Computed values

Compound & Symmetry & Theory & Remark & Result \\
\hline
LaNi₂In₂ & No. 12 & r2SCAN & - & unit cell volume 205.4 Å³; number of formula units Z 2 \\
HfSn₃S₈ & No. 166 & PBE & - & unit cell volume (hexagonal axes) 873.8 Å³; number of atoms in the cell 36; volume per atom 24.27 Å³ \\
Mg₇CdTa₄O₁₈ & No. 143 & r²SCAN+rVV10 & - & unit cell volume 327.6 Å³; number of formula units Z 1 \\
Al₄PAsSb₂ & No. 38 & HSE03 & - & unit cell volume 406.0 Å³; number of formula units Z 2 \\
Ti₂PtSi₂ & No. 12 & vdW-DF-cx & - & unit cell volume 149.7 Å³; number of atoms in the cell 10 \\
W₃SiGe₅ & No. 5 & optB88-vdW & - & unit cell volume 277.8 Å³; number of formula units Z 2 \\
NbWMoSe₆ & No. 156 & r²SCAN+rVV10 & - & unit cell volume (Z = 1) 189.5 Å³ \\
Na₃Pb₂US₆ & No. 12 & r2SCAN & - & unit cell volume 585.1 Å³; number of atoms in the cell 24; volume per atom 24.38 Å³ \\
BaZn(PO4)F & P1 & r2SCAN & - & unit cell volume (16 atoms) 223.0 Å³; volume per atom 13.94 Å³ \\
PtPdNi₂Si₄ & No. 6 & PET-OMat-S (machine-learned potential) & - & unit cell volume (Z = 1) 109.7 Å³ \\
Ra₃SnS₄ & No. 160 & r²SCAN+rVV10 & - & unit cell volume (hexagonal axes) 810.2 Å³; number of atoms in the cell 24; volume per atom 33.76 Å³ \\
TeSe₂ & No. 166 & optB86b-vdW & - & unit cell volume (hexagonal axes, 9 atoms) 251.1 Å³; volume per atom 27.90 Å³ \\
MgPtAgGa & No. 216 & optB88-vdW & - & unit cell volume (Z = 4) 269.6 Å³ \\
SnGe₃S₄ & No. 8 & PET-OMAD-S (machine-learned potential) & - & unit cell volume 330.7 Å³; number of formula units Z 2 \\
Nb₈TeSe₃ & No. 107 & rVV10 & - & unit cell volume 495.8 Å³; number of formula units Z 2 \\
Sr2MnTcO5 & Ima2 & r²SCAN+U & - & unit cell volume (Z = 4) 503.6 Å³; volume per atom 13.99 Å³ \\
Pb2ZrSnO6 & Pmm2 & SevenNet-0 (machine-learned potential) & - & unit cell volume 147.3 Å³; number of atoms in the cell 10 \\
AgNbSe₂ & No. 194 & r2SCAN & - & unit cell volume 159.9 Å³; number of formula units Z 2; volume per atom 19.99 Å³ \\
ZrIrPdGa & No. 216 & r2SCAN & - & unit cell volume 259.2 Å³; number of formula units Z 4; volume per atom 16.20 Å³ \\
NaSnBr3 & P21 & rev-vdW-DF2 & - & unit cell volume 320.4 Å³; number of formula units Z 2 \\
Ru₂MnGe & No. 225 & BLYP & - & unit cell volume 226.7 Å³; number of formula units Z 4; volume per atom 14.17 Å³ \\
MnAuNiAl & No. 47 & r2SCAN & not the ground state; doubtful: it relaxed to a cell whose proportions differ from the given one's by over 8% & unit cell volume (Z = 1) 56.45 Å³ \\
Y₆InSnC₂ & No. 225 & MACE-MPA-0 (machine-learned potential) & - & unit cell volume 938.5 Å³; number of atoms in the cell 40; volume per atom 23.46 Å³ \\
Hf9Mo4P & P63/mmc & r2SCAN & - & unit cell volume 551.6 Å³; number of atoms in the cell 28 \\